DFT results

r²SCAN+rVV10 gives CdGa2SnAs4 in I-42m a net magnetization of 0.00 μ_B/atom. HSE predicts that LiCa3OsO6 in R-3c (remark: in its own antiferromagnetic order) has a net magnetization of 0.00 μ_B/atom. r²SCAN+U gives V5O12 in C2 a net magnetization of 0.00 μ_B/atom. r²SCAN+rVV10 predicts that MgBeSn<sub>2</sub>As<sub>4</sub> in I-4 has a net magnetization of 0.00 μ_B/atom. r²SCAN predicts that FeCoNi3 in Cm has a net magnetization of 1.38 μ_B/atom. GGA-PBEsol gives MgVCl<sub>6</sub> in R-3 (keeping the MgCrCl<sub>6</sub> lattice) a net magnetization of 0.12 μ_B/atom. r²SCAN+rVV10 predicts that Ga<sub>3</sub>P<sub>4</sub> in P-1 has a net magnetization of 0.00 μ_B/atom. r²SCAN predicts that Ca2Pt3Si5 in Ibam has a net magnetization of 0.00 μ_B/atom. r²SCAN predicts that MgPd<sub>14</sub>Ag in Amm2 has a net magnetization of 0.25 μ_B/atom. r²SCAN+U predicts that FeGa(AsO<sub>4</sub>)<sub>2</sub> in C2 (remark: the magnetic order is undecided) has a net magnetization of 0.42 μ_B/atom. r²SCAN predicts that Nb<sub>4</sub>VRh<sub>5</sub> in P4/mmm has a net magnetization of 0.00 μ_B/atom. r²SCAN predicts that Sr<sub>2</sub>As<sub>2</sub>O<sub>7</sub> in C2/m has a net magnetization of 0.00 μ_B/atom.